Simulation summary

Crystal, Symmetry, System, Functional, Remark, Result
P2Te2O9, Cc, "O vacancy, site 4a at 0.07 0.09 0.17", r2SCAN with HSE06 band edges, -, unpaired electron number in the q = +2 state 0.00; unpaired electron number in the q = 0 state 0.00; unpaired electron number in the q = -1 state 1; unpaired electron number in the q = -2 state 0.00
B2 GaRu, Pm-3m, -, r2SCAN meta-GGA, -, Im ε_inter at ħω = 3 eV 11; Im ε_inter at ħω = 5 eV 5.4
glassy La2Hf2O7, -, C dopant on an O site, HSE06 hybrid DFT, this method missed its lab check; a learned potential made the glass, "standard deviation of the site distribution of vertical levels for the +2 to +1 transition, referenced to the valence band top 0.23 eV; standard deviation of the site distribution of vertical levels for the +1 to +2 transition, referenced to the valence band top 0.25 eV; standard deviation of the site distribution of vertical levels for the +1 to 0 transition, referenced to the valence band top 0.32 eV; standard deviation of the site distribution of vertical levels for the 0 to +1 transition, referenced to the valence band top 0.68 eV; standard deviation of the site distribution of vertical levels for the -1 to 0 transition, referenced to the valence band top 0.29 eV; standard deviation of the site distribution of vertical levels for the -1 to -2 transition, referenced to the valence band top 0.26 eV"
Ba2Ag2Zn4GaPb, C2, -2.4% uniaxial strain along [010], PET-OMAD-S (machine-learned potential), -, "strain-induced change in total energy 1.725 meV atom⁻¹; σ (uniaxial, tension positive) -1.064 GPa"
ordered Cs3AuI0.5Br1.5, C2, -, DFT (PBEsol), -, "lowest zone-center optical phonon frequency (negative if imaginary) 28.54 cm⁻¹; orientationally averaged electronic relative permittivity εr,∞ 3.070; zero-frequency electronic refractive index (directional average) 1.752"
TiNb2, P-3m1, spin-orbit: if heavy, r2SCAN with the coupling to phonons, -, "r2SCAN electronic specific heat coefficient γ, including any spin-orbit correction 24.92 mJ/(mol K²)"
Zn2Ir3, R-3m, -, r2SCAN meta-GGA, -, width of the hyperbolic region 0.16 eV; interband ε2 averaged over 800–2500 nm 48
Sn4NiPd2, R-3m, "+4.5% uniaxial strain along [1-100], other dimensions held", r2SCAN meta-GGA, "doubtful: the k-mesh, or the interpolation on it, may be too coarse", minimum first-shell coordination distance d_min of Pd 2.610 Å; maximum first-shell Pd–neighbour separation r_max 2.928 Å
FeCH3PO3·H2O, P2_1, -, r2SCAN+rVV10, -, stiffness coefficient c46 0.8 GPa
Zn4RuNb, F-43m, -, r2SCAN meta-GGA, -, Im ε_inter at ħω = 3 eV 27; Im ε_inter at ħω = 5 eV 6.4
PuPdNiO6, P-31c, -, r2SCAN+U, -, effective mass of electrons 8.80 m_e
Ti3Co2Si4, C2/m, -, r2SCAN meta-GGA, -, PDOS(EF) of titanium 3d orbitals per eV per atom of Ti 0.68; PDOS(EF) of cobalt 3d orbitals per eV per atom of Co 0.49; PDOS(EF) of silicon 3p orbitals per eV per atom of Si 0.081
ordered AgIn0.5Ga0.5O2, C2/m, -, TASK, -, calculated Eg^dir − Eg (TASK) 0.44 eV
AlIn2P3, C2, "Ru dopant on an In site (site 2 of 3), 1 in 16", r2SCAN0, doubtful, calculated largest energy gap near the Fermi level 1.509 eV; calculated E_gap (HOMO-LUMO) 1.509 eV
Mo4BiAgO14, I4, negative charge carriers (e⁻), HSE06 with spin–orbit coupling, -, "S (900 K, doping 1e+18 cm⁻³) -741 μV K⁻¹; S (900 K, doping 1e+19 cm⁻³) -542 μV K⁻¹; S (900 K, doping 1e+20 cm⁻³) -344 μV K⁻¹; S (900 K, doping 1e+21 cm⁻³) -145 μV K⁻¹"
InNaSe2, P-3m1, -, r2SCAN meta-GGA, -, "lowest zone-center optical phonon frequency (negative if imaginary) 99.74 cm⁻¹; orientationally averaged electronic relative permittivity εr,∞ 6.533; zero-frequency electronic refractive index (directional average) 2.556"